1. KCoMoCl₆ [C2]: r2SCAN+U+rVV10 electrons per atom (filled shells, Cl 3p) 5.5, band centre from the valence band top (filled shells, Cl 3p) -2.41 eV
2. TaCo2B2 [P21/m]: r2SCAN unscreened plasma energy of free electrons 3.21 eV, least unscreened plasma energy over polarisations 2.71 eV, lowest plasmon 22.16 eV, sunlight absorbed by an opaque piece 43 %, daylight through a 10 nm film 20 %, width of hyperbolic range 0.00 eV
3. Ru₂I₅Cl [Amm2]: r2SCAN+rVV10 net moment 0.00 μB per atom
4. YbCdP₂O₇ [P-1]: r2SCAN field gradient Vzz (Cd) -4.69 ×10²¹ V/m², field gradient's asymmetry (Cd) 0.85
5. RhIn₆ [P4/mmm]: SevenNet-0 (machine-learned potential) (remark: doubtful: it relaxed to a cell whose proportions differ from the given one's by over 8%) lowest optical phonon at the zone centre (negative if imaginary) -31.74 cm⁻¹
6. half-Heusler YAuSn [F-43m]: HSE06 computed least direct gap 1.45 eV
7. Rb2TcBr4Cl2 [I4/mmm]: r2SCAN+rVV10 shifted to the HSE06 gap refractive index at 589 nm (across c) 2.19, refractive index at 589 nm (along c) 2.04
8. Mo₃Al₈ [C2/m]: r2SCAN + spin-orbit coupling (remark: The undoped crystal's own electrons and holes change the coefficient by 10 μV/K or more up to 10²⁰ per cm³ at 300 K, up to 10²¹ at 600 K and up to 10²¹ at 900 K, and the second set's often at heavier doping and lower temperature too. Those values, of which some even have their sign reversed, hang on the overlap, and on giving electrons and holes the same relaxation time. HSE06 gives these bands a gap of 0.18 eV) undoped carriers of each sign (300 K) 4.8e+19 per cm³, undoped carriers of each sign (600 K) 1e+20 per cm³, undoped carriers of each sign (900 K) 1.9e+20 per cm³